Calculated properties

r²SCAN+rVV10 gives HgMnF6 (space group C2/m) a unit cell volume of 192.8 Å³, a number of formula units Z of 2 and a volume per atom of 12.05 Å³. DFT-LDA gives RbIF₂ (space group P6₃/mmc, #194) a unit cell volume of 207.6 Å³ and a number of formula units Z of 2. r2SCAN meta-GGA gives IrInS₃ (space group Pna2₁, #33) a unit cell volume (20 atoms) of 366.4 Å³. r2SCAN meta-GGA predicts that Hf4NiB (space group P2/m) has a unit cell volume of 413.8 Å³ and a number of atoms in the cell of 24.